DFT results

compound	space group	theory	result
SnAs4S7	P2_1/m	r²SCAN+rVV10	3p-projected electron count per S site in the occupied bands 4.4; occupied S 3p band center relative to the valence band maximum -3.65 eV
Nb12Pd3In	Pmmm	r²SCAN	4d-projected electron count per Nb site in the occupied bands 4.2; niobium 4d band centre (filled states only, Fermi level at zero) -2.07 eV; 4d-projected electron count per Pd site in the occupied bands 9.0; palladium 4d band centre (filled states only, Fermi level at zero) -4.01 eV; 5s-projected electron count per In site in the occupied bands 1.0; indium 5s band centre (filled states only, Fermi level at zero) -6.76 eV
Sc5Cu5O13	P1	r²SCAN	3d-projected electron count per Cu site in the occupied bands 9.2; occupied Cu 3d band center relative to the valence band maximum -3.09 eV; 3d-projected electron count per Sc site in the occupied bands 1.2; occupied Sc 3d band center relative to the valence band maximum -4.03 eV; 2p-projected electron count per O site in the occupied bands 5.0; occupied O 2p band center relative to the valence band maximum -3.85 eV
C10H8N6Se2Zn	C2/c	r²SCAN+rVV10	1s-projected electron count per H site in the occupied bands 0.7; occupied H 1s band center relative to the valence band maximum -6.35 eV; 4p-projected electron count per Se site in the occupied bands 4.3; occupied Se 4p band center relative to the valence band maximum -1.12 eV
Hf2TiIn	P4/mmm	r²SCAN	5p-projected electron count per In site in the occupied bands 2.6; indium 5p band centre (filled states only, Fermi level at zero) -2.73 eV
La4CuAg	P4/mmm	r²SCAN	5d-projected electron count per La site in the occupied bands 2.3; lanthanum 5d band centre (filled states only, Fermi level at zero) -1.27 eV; 4f-projected electron count per La site in the occupied bands 0.1; lanthanum 4f band centre (filled states only, Fermi level at zero) -1.00 eV; 3d-projected electron count per Cu site in the occupied bands 9.7; copper 3d band centre (filled states only, Fermi level at zero) -2.97 eV
In8Bi	I4/mmm	r²SCAN	6p-projected electron count per Bi site in the occupied bands 3.0; bismuth 6p band centre (filled states only, Fermi level at zero) -2.90 eV
GaPd3La4	Pmm2	r²SCAN	4s-projected electron count per Ga site in the occupied bands 1.2; gallium 4s band centre (filled states only, Fermi level at zero) -6.04 eV; 4p-projected electron count per Ga site in the occupied bands 2.1; gallium 4p band centre (filled states only, Fermi level at zero) -1.51 eV
Ac3YRb4S8	R-3m	r²SCAN+rVV10	4p-projected electron count per Rb site in the occupied bands 6.0; occupied Rb 4p band center relative to the valence band maximum -9.78 eV; 4d-projected electron count per Y site in the occupied bands 1.6; 6d-projected electron count per Ac site in the occupied bands 1.8; 5f-projected electron count per Ac site in the occupied bands 0.5; occupied Ac 5f band center relative to the valence band maximum -1.89 eV
Cs3BiPu2Te6	C2/m	r²SCAN+rVV10	5p-projected electron count per Cs site in the occupied bands 6.0; occupied Cs 5p band center relative to the valence band maximum -8.80 eV; 6s-projected electron count per Bi site in the occupied bands 2.0; occupied Bi 6s band center relative to the valence band maximum -10.54 eV; 6p-projected electron count per Bi site in the occupied bands 2.4; 6d-projected electron count per Pu site in the occupied bands 2.0
SrGa2(SeO3)4	P-1	r²SCAN	4s-projected electron count per Ga site in the occupied bands 0.5; occupied Ga 4s band center relative to the valence band maximum -6.74 eV; 4p-projected electron count per Ga site in the occupied bands 0.8; occupied Ga 4p band center relative to the valence band maximum -4.70 eV; 4p-projected electron count per Se site in the occupied bands 2.1; occupied Se 4p band center relative to the valence band maximum -4.76 eV
Y6Ni2In	Immm	r²SCAN	5p-projected electron count per In site in the occupied bands 2.6; indium 5p band centre (filled states only, Fermi level at zero) -1.72 eV
PaAgSiO5	C2/c	r²SCAN	3p-projected electron count per Si site in the occupied bands 0.8; occupied Si 3p band center relative to the valence band maximum -4.43 eV; 2p-projected electron count per O site in the occupied bands 4.8; occupied O 2p band center relative to the valence band maximum -2.94 eV
MgZrRhPd	F-43m	r²SCAN	4d-projected electron count per Zr site in the occupied bands 3.0; zirconium 4d band centre (filled states only, Fermi level at zero) -2.88 eV; 4d-projected electron count per Rh site in the occupied bands 8.5; rhodium 4d band centre (filled states only, Fermi level at zero) -2.74 eV; 4d-projected electron count per Pd site in the occupied bands 9.3; palladium 4d band centre (filled states only, Fermi level at zero) -3.87 eV
Ir4ZrSi2	Pnma	r²SCAN	4d-projected electron count per Zr site in the occupied bands 3.0; zirconium 4d band centre (filled states only, Fermi level at zero) -3.45 eV; 5d-projected electron count per Ir site in the occupied bands 8.1; iridium 5d band centre (filled states only, Fermi level at zero) -3.69 eV; 3p-projected electron count per Si site in the occupied bands 2.8; silicon 3p band centre (filled states only, Fermi level at zero) -5.46 eV
Sn4Ag3MgLa2	P-4m2	r²SCAN	5s-projected electron count per Sn site in the occupied bands 1.5; tin 5s band centre (filled states only, Fermi level at zero) -7.54 eV; 5p-projected electron count per Sn site in the occupied bands 3.2; tin 5p band centre (filled states only, Fermi level at zero) -2.64 eV